DFT results

r2SCAN+rVV10 predicts that Ag3PSe4(010)/AlP(111)A has a work of separation (WoS) of 1.03 J m-2, a shortest nearest-neighbour distance across the interface of 2.40 Å and an interfacial dipole shift of 0.423 eV.
r2SCAN+rVV10 gives Pm-3m CsBr(110) on Cmcm Ta3N5(001) a work of separation (WoS) of 0.549 J m-2, a shortest nearest-neighbour distance across the interface of 2.80 Å and an interfacial dipole shift of -1.21 eV.